Simulation summary

| Compound | Space group | Method | Remark | Result |
|---|---|---|---|---|
| hexagonal Os$_2$B | P6$_3$/mmc | DFT-r2SCAN | - | total magnetic moment 0.00 μB per formula unit |
| orthorhombic CoRuCrO$_4$ | Imma | PBE+U | - | total spin moment 0.40 μB per formula unit |
| tetragonal NiIn$_2$O$_4$ | I4/mmm | DFT-HSE06 | another spin order may be lower | magnetic moment per formula unit 1.80 μB |
| orthorhombic Ti$_4$FeCo$_5$Ga$_2$ | Amm2 | DFT-PBEsol | another spin order may be lower | total spin moment per formula unit 2.11 μB |
| cubic Y$_6$Al$_2$O | Fm$\bar{3}$m | DFT-r2SCAN | - | net magnetic moment 0.00 μB per formula unit |
| tetragonal Ta$_2$MnCo$_5$B$_2$ | P4/mbm | DFT-r2SCAN | - | total magnetic moment 7.96 μB per formula unit |
| orthorhombic AlV$_2$O$_4$ | P2$_1$2$_1$2$_1$ | r2SCAN+U | - | net magnetic moment 0.00 μB per formula unit |
| trigonal ZrCu$_2$As$_2$ | P$\bar{3}$m1 | DFT-r2SCAN | - | net moment 0.00 μB/formula unit |
| monoclinic RhSn$_{11}$Ge$_3$SbO$_{32}$ | C2/m | DFT-r2SCAN | - | magnetic moment 0.00 μB/formula unit |
| orthorhombic MgFe$_6$Ge$_6$ | Immm | DFT-r2SCAN | - | total spin moment 0.00 μB/formula unit |
| orthorhombic gadolinium scandate | - | LAK | in its own antiferromagnetic order | total spin moment 0.00 μB per formula unit |
| Ta2Co2NiSi | C2/m | DFT-r2SCAN | - | net magnetic moment per f.u. 1.33 Bohr magnetons |
| orthorhombic BeInF$_3$ | Pbcm | r2SCAN+rVV10 | - | total spin moment 0.00 μB/formula unit |
| monoclinic Li$_2$Si$_2$O$_5$·10H$_2$O | C2 | DFT-r2SCAN | - | net magnetic moment 0.00 μB/formula unit |
| Pb2NiF6 | P-3 | r2SCAN+U+rVV10 | the magnetic order is undecided | magnetic moment 2.00 μB/formula unit |
| tetragonal MoRhCo$_6$ | P4/mmm | DFT (LDA) | another spin order may be lower | net magnetic moment 3.96 μB/formula unit |
| Zn5In2Te8 | I-4m2 | r2SCAN+rVV10 | - | total magnetic moment 0.00 μB per formula unit |
| Pd3CoPtNi7 | Pmm2 | DFT-r2SCAN | another spin order may be lower | magnetic moment 8.92 μB/formula unit |
| orthorhombic MgNb$_2$O$_4$ | Pbcm | DFT-PBEsol | - | magnetic moment 0.00 μB per formula unit |
| tetragonal Cu$_2$Cr$_2$PAs | P4mm | revTPSS | - | total magnetic moment per formula unit 0.14 μB |
| orthorhombic Co$_3$B$_2$ | Cmc2$_1$ | DFT-r2SCAN | the magnetic order is undecided | net magnetic moment 2.52 μB/formula unit |
| tetragonal MgMn$_2$As$_2$ | P4$_2$/nmc | r2SCAN+rVV10 | - | total magnetic moment 0.00 μB/formula unit |
| tetragonal LaCo$_2$B$_2$ | I4/mmm | r2SCAN+rVV10 | - | magnetic moment 0.00 μB/formula unit |
| orthorhombic Zr$_3$Co$_3$Al | Cmcm | DFT-r2SCAN | - | total magnetic moment per formula unit 0.00 μB |
| hexagonal potassium hexafluorotitanate(IV) | P6$_3$mc | DFT-HSE06 | - | net magnetic moment 0.00 μB per formula unit |
| cubic HfZrRuIr | F$\bar{4}$3m | DFT-r2SCAN | - | total magnetic moment 0.66 μB/formula unit |
| alpha-manganese arsenide | - | HSE06+D3 | - | magnetic moment 4.0 μB/formula unit |
| weberite Naples yellow | Ima2 | DFT-HSE06 | - | total spin moment 0.00 μB/formula unit |
| tetragonal MnRh$_2$In$_4$ | P4/mmm | DFT-PBEsol | - | net moment 0.00 μB/formula unit |
| orthorhombic iron monoaluminide | Pnma | v2-sregTM | another spin order may be lower | net moment 2.00 μB/formula unit |
| orthorhombic SrCa$_2$Cr$_6$Ge$_6$ | Immm | DFT-PBE | - | net moment 0.00 μB/formula unit |
| orthorhombic TcAl$_3$B$_8$ | Fmmm | DFT-r2SCAN | - | magnetic moment 0.00 μB per formula unit |